{"compound": "cubic nickel oxide NiO", "space_group": "No. 225", "method": "r2SCAN0", "calculated band gap [eV]": 5.90, "measured": "band gap = 3.6 eV (direct)"}